Compound & Space group & Functional & Result \\
\hline
Cu3 Te4 Ti1 & P$\bar{4}$3m, #215 & r2SCAN+rVV10 & unit cell volume (Z = 1) 201.1 Å³; volume per atom 25.14 Å³ \\
Cu2 Ni1 Pt1 & P4/mmm, #123 & r²SCAN & volume of the conventional unit cell (Z = 1) 48.95 Å³; volume per atom 12.24 Å³ \\